Computed values

| Formula | Space group | Method | Result |
|---|---|---|---|
| RbFe₂F₆ | Pnma | r2SCAN+U | mean force-constant self-term for Rb 24 N/m; mean force-constant self-term for Fe 266 N/m; mean force-constant self-term for F 110 N/m |
| SrLaAsTe | R3m | r2SCAN+rVV10 | mean force-constant self-term for Sr 69 N/m; mean force-constant self-term for La 103 N/m; mean force-constant self-term for As 87 N/m; mean force-constant self-term for Te 73 N/m |
| Cu₃TaSe₂S₂ | Cmm2 | r2SCAN meta-GGA | mean force-constant self-term for Cu 75 N/m; mean force-constant self-term for Ta 408 N/m; mean force-constant self-term for Se 149 N/m; mean force-constant self-term for S 165 N/m |
| Na₄HgAs₂ | R3̄m | r2SCAN+rVV10 | mean force-constant self-term for Na 31 N/m; mean force-constant self-term for Hg 107 N/m; mean force-constant self-term for As 93 N/m |
| Ba₄O₃ | P4̄3m | r2SCAN+rVV10 | mean force-constant self-term for Ba 88 N/m; mean force-constant self-term for O 68 N/m |
| Rb₃Sc₂Cl₉ | R3̄c | r2SCAN+rVV10 | mean force-constant self-term for Rb 19 N/m; mean force-constant self-term for Sc 188 N/m; mean force-constant self-term for Cl 68 N/m |
| BaAg₂SiTe₂Se₂ | C2 | r2SCAN+rVV10 | mean force-constant self-term for Ag 45 N/m; mean force-constant self-term for Ba 52 N/m; mean force-constant self-term for Si 214 N/m; mean force-constant self-term for Te 105 N/m; mean force-constant self-term for Se 109 N/m |
| K₂Ti(IO₃)₆ | R3̄ | r2SCAN meta-GGA | mean force-constant self-term for K 32 N/m; mean force-constant self-term for Ti 311 N/m; mean force-constant self-term for I 576 N/m; mean force-constant self-term for O 210 N/m |
| AgHgF₄ | I4/mcm | r2SCAN meta-GGA | mean force-constant self-term for Ag 213 N/m; mean force-constant self-term for Hg 128 N/m; mean force-constant self-term for F 83 N/m |
| Mg2Cu | Fddd | r2SCAN meta-GGA | mean force-constant self-term for Mg 67 N/m; mean force-constant self-term for Cu 76 N/m |
| YbCdPb | P6̄2m | r2SCAN meta-GGA | mean force-constant self-term for Yb 49 N/m; mean force-constant self-term for Cd 53 N/m; mean force-constant self-term for Pb 86 N/m |
| B₂SO₆ | Ibam | r2SCAN meta-GGA | mean force-constant self-term for B 489 N/m; mean force-constant self-term for S 1248 N/m; mean force-constant self-term for O 435 N/m |
| ZrCoSn | P6̄2m | r2SCAN meta-GGA | mean force-constant self-term for Zr 144 N/m; mean force-constant self-term for Co 128 N/m; mean force-constant self-term for Sn 175 N/m |
| CsCrV₂O₇ | P2/c | r2SCAN+U | mean force-constant self-term for Cs 46 N/m; mean force-constant self-term for Cr 347 N/m; mean force-constant self-term for V 613 N/m; mean force-constant self-term for O 251 N/m |
| Fe₂Al₃Si | Fd3̄m | r2SCAN meta-GGA | mean force-constant self-term for Fe 190 N/m; mean force-constant self-term for Al 128 N/m; mean force-constant self-term for Si 175 N/m |
| Lu2CdS4 | Fd-3m | r2SCAN meta-GGA | mean force-constant self-term for Lu 144 N/m; mean force-constant self-term for Cd 84 N/m; mean force-constant self-term for S 119 N/m |
| Ho(SeO₃)F | P2₁/c | r2SCAN meta-GGA | mean force-constant self-term for Ho 234 N/m; mean force-constant self-term for Se 548 N/m; mean force-constant self-term for O 227 N/m; mean force-constant self-term for F 118 N/m |
| MnP₂O₆ | C2/c | r2SCAN+U | mean force-constant self-term for Mn 144 N/m; mean force-constant self-term for P 1033 N/m; mean force-constant self-term for O 388 N/m |
| wurtzite AlP | P63mc | r2SCAN meta-GGA | mean force-constant self-term for Al 179 N/m; mean force-constant self-term for P 198 N/m |
| Pr₄O₄(PO₄)Cl | Pmn2₁ | r2SCAN meta-GGA | mean force-constant self-term for Pr 225 N/m; mean force-constant self-term for P 992 N/m; mean force-constant self-term for O 241 N/m; mean force-constant self-term for Cl 30 N/m |
| Li₃LaAs₂ | P3̄m1 | r2SCAN meta-GGA | mean force-constant self-term for Li 44 N/m; mean force-constant self-term for La 105 N/m; mean force-constant self-term for As 90 N/m |
| KVP₂S₇ | C2 | r2SCAN meta-GGA | mean force-constant self-term for K 11 N/m; mean force-constant self-term for V 155 N/m; mean force-constant self-term for P 365 N/m; mean force-constant self-term for S 155 N/m |
| Ca₂CrSbO₆ | P2₁/m | r2SCAN+U | mean force-constant self-term for Ca 134 N/m; mean force-constant self-term for Cr 309 N/m; mean force-constant self-term for Sb 616 N/m; mean force-constant self-term for O 208 N/m |
| Ba2Sr2Bi2O | I4/mmm | r2SCAN+rVV10 | mean force-constant self-term for Ba 52 N/m; mean force-constant self-term for Sr 79 N/m; mean force-constant self-term for Bi 63 N/m; mean force-constant self-term for O 65 N/m |
| 3R-CaSi₂ | - | r2SCAN meta-GGA | mean force-constant self-term for Ca 80 N/m; mean force-constant self-term for Si 153 N/m |
| MgSe₂ | Pnnm | r2SCAN meta-GGA | mean force-constant self-term for Mg 75 N/m; mean force-constant self-term for Se 119 N/m |
| Cu₂InGaS₄ | I4̄2m | r2SCAN meta-GGA | mean force-constant self-term for Cu 61 N/m; mean force-constant self-term for In 153 N/m; mean force-constant self-term for Ga 172 N/m; mean force-constant self-term for S 155 N/m |
| La₂ZnO₄ | Pnma | r2SCAN meta-GGA | mean force-constant self-term for La 191 N/m; mean force-constant self-term for Zn 207 N/m; mean force-constant self-term for O 144 N/m |
| FeCoP | Pnma | r2SCAN meta-GGA | mean force-constant self-term for Fe 144 N/m; mean force-constant self-term for Co 266 N/m; mean force-constant self-term for P 254 N/m |
| BiB₂O₄F | P3₂ | r2SCAN meta-GGA | mean force-constant self-term for Bi 205 N/m; mean force-constant self-term for B 502 N/m; mean force-constant self-term for O 362 N/m; mean force-constant self-term for F 175 N/m |
| Ca₂Hf₃S₈ | C2/m | r2SCAN meta-GGA | mean force-constant self-term for Ca 74 N/m; mean force-constant self-term for Hf 185 N/m; mean force-constant self-term for S 124 N/m |
| Cs2NiO2 | I4/mmm | r2SCAN+U+rVV10 | mean force-constant self-term for Cs 36 N/m; mean force-constant self-term for Ni 335 N/m; mean force-constant self-term for O 176 N/m |